NbCrNi in Amm2
functional: r2SCAN
total spin moment: 0.50 μB/formula unit